DFT results

wolframite InNbO₄ was studied in r2SCAN meta-GGA, where its DOS effective mass of electrons mde equals 3.02 m_e, its density of states effective mass of holes mdh equals 4.25 m_e, its smallest vertical gap to the next band up among states near the conduction band edge equals 0.07 eV, its smallest principal value of the conduction-band effective mass tensor equals 1.25 m_e, its electron effective mass in the heaviest direction equals 2.10 m_e and its splitting between the spin-up and spin-down conduction band minima equals 0.00 eV.

Within r²SCAN+SOC, electrons in BaMgSnSb2 (Cmc21) (remark: The undoped crystal's own electrons and holes change the coefficient by 10 μV/K or more up to 10²⁰ per cm³ at 300 K, up to 10²⁰ at 600 K and up to 10²⁰ at 900 K, and the second set's often at heavier doping and lower temperature too. Those values hang on the overlap, and on giving electrons and holes the same relaxation time. r2SCAN can close a real gap. HSE06 gives these bands no gap) is found to have a 900 K Seebeck coefficient when doped to 1e+18 carriers per cubic centimeter of -20 uV/K, a 900 K Seebeck coefficient when doped to 1e+19 carriers per cubic centimeter of -20 uV/K, a 900 K Seebeck coefficient when doped to 1e+20 carriers per cubic centimeter of -25 uV/K and a 900 K Seebeck coefficient when doped to 1e+21 carriers per cubic centimeter of -42 uV/K.

Within r2SCAN meta-GGA, Ti₃Ga₂N (P4₁32, No. 213) is found to have a Re(ε) at 633 nm of 10 and an imaginary part of the dielectric constant at a wavelength of 633 nm of 17.

NaPdO(AsO4) (C2/c) was studied in r2SCAN meta-GGA, where its average Bader volume of Na equals 8.0 Å^3, its average Bader volume of Pd equals 11.0 Å^3, its average Bader volume of As equals 7.8 Å^3 and its average Bader volume of O equals 13.5 Å^3.

Within PET-MAD-S 1.6 (machine-learned potential), Li₂MgI₄ (Imma, No. 74) is found to have a V/N of 30 Å3/atom.

Within r²SCAN+rVV10, Y₆NiBr₁₀ (P1̄, No. 2) is found to have a B/G of 1.55, a longitudinal acoustic velocity of 3.13 km s⁻¹, a vt of 1.84 km s⁻¹, an average elastic wave velocity vm of 2.04 km s⁻¹, a TD of 195 K and a minimum lattice thermal conductivity κ_min of 0.39 W m⁻¹ K⁻¹.

Within r²SCAN+rVV10 with HSE06 band edges, tetragonal AlGaAs₂(100) [zincblende (110)] grown on tetragonal AlInP₂(112) [zincblende (110)], fit 3 (remark: not checked against measurements) is found to have a barrier height for holes going from the film to the substrate of 0.45 eV and a barrier height for electrons going from the substrate to the film of 0.01 eV.

Mn₂Se₃ (P3̄m1, No. 164) was studied in r²SCAN+rVV10, where its saturation magnetic polarisation Js equals 0.89 T and its spin polarization P at the Fermi energy equals 100 %.